HfZr₂Ni₄Bi₂Sb₂ (I4̄2m) by r²SCAN -> mean on site force constant (Hf) 176 N/m, mean on site force constant (Zr) 191 N/m, mean on site force constant (Ni) 139 N/m, mean on site force constant (Bi) 156 N/m, mean on site force constant (Sb) 171 N/m
Cs₂AgBaCl₅ (Cmc2₁) by r2SCAN+rVV10 shifted to the HSE06 gap -> refractive index at 589 nm (along a) 1.73, refractive index at 589 nm (along b) 1.70, refractive index at 589 nm (along c) 1.70
Ca₅MgAg₄ (P4/mmm) by r²SCAN -> bulk modulus 36 GPa
NaSbO₃ (Fd3̄m), 300 K by r²SCAN -> lattice thermal conductivity 3.8 W/(m K), isotopically pure lattice thermal conductivity 3.8 W/(m K), lattice thermal conductivity in 100 nm grains 2.9 W/(m K), lattice thermal diffusivity 1.6 mm²/s, isochoric heat capacity 2.37 MJ/(m³ K), heat capacity weighted anharmonic linewidth percent of frequency 3.6